Simulation summary

r2SCAN+DMFT at 600 K with a fixed double counting, paramagnetic gives Ti₂Co₂NiCuIn₂ (space group P4̄m2) (double counting: fixed, bands: r2scan, kelvin: 600) a largest long-time local moment (z component, paramagnetic DMFT) of 0.44 μ_B.

r2SCAN+DMFT at 600 K, paramagnetic predicts that CuNiO₃ (space group R3̄) (double counting: following, bands: r2scan, kelvin: 600) has a largest long-time local moment (z component, paramagnetic DMFT) of 0.78 μ_B and a largest unscreened (instantaneous) local moment along one axis within DMFT of 1.19 μ_B.